Calculated properties

Task: estimate the rVV10 result for triclinic C46H44N6S2 [#2].
Answer: mass density 1.323 g/cm^3, average nearest-neighbor distance 1.158 Å, unit cell dimension a 9.722 Å, b-axis length 9.954 Å, lattice parameter c 10.71 Å and average distance from the S site to its first coordination shell 1.665 Å

Task: estimate the r2SCAN meta-GGA result for trigonal PbB2O3F2 [#157].
Answer: Pb RMS displacement per axis at 298 K 0.089 Å, B RMS displacement per axis at 298 K 0.072 Å, O RMS displacement per axis at 298 K 0.080 Å and F RMS displacement per axis at 298 K 0.091 Å